- SrMg6Zn3 intermetallic (P2_1/m, No. 11): r²SCAN elastic tensor component C46 1.7 GPa
- Pd5InAl2 intermetallic (I4/mmm, No. 139): r²SCAN elastic tensor component C11 218 GPa, elastic tensor component C12 123 GPa, elastic tensor component C13 140 GPa, elastic tensor component C33 187 GPa, elastic tensor component C44 67.9 GPa, elastic tensor component C66 55.0 GPa
- La2Mo2O9 (P1): r²SCAN elastic tensor component C11 179 GPa, elastic tensor component C12 61.6 GPa, elastic tensor component C13 63.3 GPa, elastic tensor component C22 130 GPa, elastic tensor component C23 48.8 GPa, elastic tensor component C33 124 GPa
- Ba2GeP2 (P2_1/c, No. 14): r²SCAN+rVV10 elastic tensor component C11 79.6 GPa, elastic tensor component C12 25.9 GPa, elastic tensor component C13 15.9 GPa, elastic tensor component C22 75.2 GPa, elastic tensor component C23 22.6 GPa, elastic tensor component C33 95.9 GPa